Computed values

Within DD-RSH-CAM, interstitial Si in BaSiN2 (space group Cmce) (remark: further charges may be stable) is found to have an E(+/0) - E_VBM of 2.94 eV and a donor ionization energy (+/0) of 1.86 eV.
CuV2Si2 (space group P4/mbm) was studied in GGA-PBEsol, where its reflectance at 589 nm equals 49.48 %, its index of refraction at 589 nm equals 2.951, its index of refraction at 193 nm equals 2.524 and its optical extinction coefficient at a wavelength of 193 nm equals 2.554.
Li1 O3 Sc2 (space group Cmmm) was studied in r²SCAN, where its elongation of the Wulff polyhedron equals 1.04, its flatness of the Wulff construction equals 1.023, its average surface energy γ_avg of the Wulff particle equals 1.15 J/m^2, its formation energy of a 5 nm nanoparticle equals -3.108 eV per atom and its sphericity of the equilibrium crystal shape equals 0.85.
Ba2 Bi2 O5 (space group P4/mmm) was studied in r²SCAN (remark: has imaginary modes), where its wavenumber of the most imaginary phonon mode equals -124 1/cm.